Calculated properties

compound	space group	system	theory	magnetization M [μB per atom]
Ru4Co2PdNi	No. 38	-	PBEsol	0.4
RhCu3H	No. 74	-	r2SCAN	0.0
FeRhPt4	No. 38	-	PBEsol	0.8
UFeS3	No. 63	uniaxially strained by +2.4% along [001]	WC	0.4
IrAsS	No. 29	-	r2SCAN	0.0
KMgPuCl6	No. 163	-	r2SCAN+rVV10	0.6
K2NpTaO6	No. 225	-	r2SCAN	0.0
Zn2Fe3RhO8	No. 166	-	r2SCAN+U	0.0
CsReF6	R-3	-	r2SCAN	0.2
HfNb2Mn	No. 71	-	r2SCAN	0.0
Mn2Nb3VO12	No. 7	-	r2SCAN+U	0.3
CsRb2UF8	No. 119	-	r2SCAN+U	0.1